Within Boltzmann equation in PET-MAD, on a structure that the potential relaxed and DFT didn't, AuAl₅S₈ in F4̄3m (temperature: 300) is found to have a relative weight of the Wigner coherence term in κ_lat at 300 K (BTE with an ML interatomic potential) of 23.43 %, a τ_4ph⁻¹/τ_tot⁻¹ for heat-carrying phonons at T = 300 K (machine-learned potential, Boltzmann equation) of 9.0 %, a Λ_50 at 300 K (phonon BTE, MLIP) of 5.0 nm, a lattice thermal conductivity along the a axis at 300 K from the Boltzmann transport equation with a machine learning interatomic potential of 1.74 W/m·K, a bb component of the lattice thermal conductivity tensor at 300 K (BTE with MLIP force constants) of 1.74 W/m·K and a lattice thermal conductivity along the c axis at 300 K (BTE, MLIP) of 1.74 W/m·K.